{"formula": "CH3Br", "sg": "Cmc2_1", "xc": "r2SCAN+D3(BJ)", "unit cell volume (Z = 4) [Å³]": 258.9}
{"formula": "delafossite FeCuO2", "sg": "R-3m", "xc": "revTPSS", "unit cell volume (hexagonal axes) [Å³]": 135.4, "number of formula units Z": 3}
{"formula": "α-Ti", "sg": "P6_3/mmc", "xc": "SCAN", "unit cell volume (2 atoms) [Å³]": 34.16}
{"formula": "Pt2CaSi2", "sg": "I4/mmm", "xc": "r2SCAN", "cell volume V [Å³]": 179.7, "number of atoms in the cell": 10}
{"formula": "Ni2Co4WTi", "sg": "Pmm2", "xc": "PBEsol", "volume of the unit cell (Z = 1) [Å³]": 89.66}
{"formula": "ZrSc2Y", "sg": "R-3m", "xc": "PBEsol", "unit cell volume (hexagonal axes, 12 atoms) [Å³]": 296.5}
{"formula": "SnIn2TeO8", "sg": "Cmmm", "xc": "PBEsol", "unit cell volume (Z = 2) [Å³]": 299.1}
{"formula": "Mo3MnAl2", "sg": "P4mm", "xc": "PBEsol", "volume of the unit cell [Å³]": 85.64, "number of formula units Z": 1}